DFT results

r2SCAN meta-GGA run on InTi3O (Pm-3m) (remark: the magnetic order is undecided) finished: total magnetic moment per formula unit = 3.09 μB
r2SCAN meta-GGA run on Zn7Be5AsP7 (P-4m2) finished: total magnetic moment per formula unit = 0.00 μB
r2SCAN meta-GGA run on CrRbO2 (P63/mmc) finished: total magnetic moment per formula unit = 0.00 μB
r2SCAN meta-GGA run on Ni2VTiSi2 (Pmn21) finished: total magnetic moment per formula unit = 0.94 μB